AgCu₂SbSe₄ (I-42m)
functional: r2SCAN+D4
cell volume: 381.0 Å³
number of formula units Z: 2

PtAl (Pnma)
functional: rMS-RPBEl
cell volume (8 atoms): 121.3 Å³
volume per atom: 15.16 Å³